CrGdSrO4 (#107) by r2SCAN+U → effective mass of electrons 1.80 m_e
CsPdBr3 (C2/c) by r²SCAN → effective mass of electrons 0.86 m_e
K2CaZr(C2O4)4·8H2O (#82) by r2SCAN+rVV10 → effective mass of electrons 14.00 m_e
CrMgAc2O6 (#14) by r2SCAN+U → effective mass of electrons 6.90 m_e
Nb10SrSiO19 (#173) by r²SCAN → effective mass of electrons 9.40 m_e
Nd(HSeO3)(SeO3)·2H2O (P212121) by r2SCAN+rVV10 → effective mass of electrons 4.00 m_e
UTl2KCl6 (#12) by r2SCAN+U → effective mass of electrons 0.68 m_e
GaSbTe3 (#11) by r2SCAN+rVV10 → effective mass of electrons 0.46 m_e
HoPr2K3Te6 (#12) by r2SCAN+rVV10 → effective mass of electrons 0.49 m_e
La4SeS3F4 (#42) by r2SCAN+D3(BJ) → effective mass of electrons 0.43 m_e
Ga5InSb6 (#156) by TASK → effective mass of electrons 0.03 m_e
CuLa2LiO2S2 (#115) by PBEsol+U (remark: doubtful) → effective mass of electrons 0.62 m_e